[r2SCAN] CuTaF6 (I4/m): copper 3d occupation number per atom = 9.8, occupied Cu 3d band center relative to the valence band maximum = -0.42 eV, tantalum 5d occupation number per atom = 2.1, occupied Ta 5d band center relative to the valence band maximum = -8.49 eV, fluorine 2p occupation number per atom = 5.5, occupied F 2p band center relative to the valence band maximum = -7.18 eV
[r2SCAN] TaZn intermetallic (Cmme, orthorhombic): absorptive part of the interband relative permittivity at 0.5 eV = 56, absorptive part of the interband relative permittivity at 0.75 eV = 49, absorptive part of the interband relative permittivity at 1 eV = 46, absorptive part of the interband relative permittivity at 1.25 eV = 30, absorptive part of the interband relative permittivity at 1.5 eV = 26, absorptive part of the interband relative permittivity at 2 eV = 22
[r2SCAN] LaAg9Zn3 intermetallic (C2/m, monoclinic): absorptive part of the interband relative permittivity at 3 eV = 5.6, absorptive part of the interband relative permittivity at 5 eV = 5.0
[r2SCAN+U] MgV3O7 (magnesium vanadium oxide) (Pnma, orthorhombic): B/G = 1.97, speed of sound (longitudinal) = 6.05 km s⁻¹, sound velocity v_T (shear mode) = 3.33 km s⁻¹, Debye sound velocity v_D = 3.71 km s⁻¹, characteristic Debye temperature Θ = 483 K, κ_min = 1.4 W m⁻¹ K⁻¹
[r2SCAN+U+rVV10] AgCoF6 (silver cobalt fluoride) (P-1, triclinic): convex hull distance ΔE_hull = 14 meV atom⁻¹, density = 4.65 g/cc
[r2SCAN+rVV10] Ba3In2As4 (C2/m), at 300 K: phonon frequency at which cumulative κ_lat reaches 50% of the total = 38 cm^-1, phonon frequency at which cumulative κ_lat reaches 90% of the total = 93 cm^-1
[r2SCAN] Ag2Cr2SbS6 (C2/m, monoclinic): unsigned on-site spin magnetic moment (Cr, w/ SOC) = 2.63 μB
[HSE06 with spin–orbit coupling] Na2CO3 (C2/m, monoclinic), conduction electrons: maximum S²σ/τ at 300 K = 3.3 ×10¹⁰ W/(m K² s), maximum S²σ/τ at 600 K = 9.1 ×10¹⁰ W/(m K² s), maximum S²σ/τ at 900 K = 16 ×10¹⁰ W/(m K² s)